{"compound": "lanthanum copper antimonide La₃Cu₃Sb₄", "space_group": "I-43d, No. 220", "method": "strained cells' stresses (r²SCAN)", "longitudinal modulus, as AMSET was given it [GPa]": 139}